According to r²SCAN, Ag4Zn2Si2S7O (space group P1, triclinic) has a cell volume of 321.7 Å³, a number of atoms in the cell of 16 and a volume per atom of 20.10 Å³. At the GGA-PBEsol level, MgSi4C4O (space group P3m1) shows a cell volume of 204.4 Å³ and a number of atoms in the cell of 20. According to r²SCAN+rVV10, ZnInAlTeSe3 (space group P1) has a cell volume of 188.1 Å³ and a number of atoms in the cell of 7. According to r²SCAN, thortveitite (Sc2Si2O7) (space group C2/m) has a cell volume (Z = 2) of 253.0 Å³. At the r²SCAN+rVV10 level, TlLaTe4 (space group P4/nbm, tetragonal) shows a cell volume of 417.7 Å³ and a number of atoms in the cell of 12. According to MACE-MPA-0 (machine-learned potential), Sn6As3I2Cl (space group C2/m, monoclinic) has a cell volume of 729.7 Å³ and a number of formula units Z of 2. According to LDA, Y5Se2 (space group C2/c) has a cell volume of 717.1 Å³ and a number of atoms in the cell of 28. At the MACE-MPA-0 (machine-learned potential) level, SrPdP (space group I41md) shows a cell volume (12 atoms) of 265.1 Å³.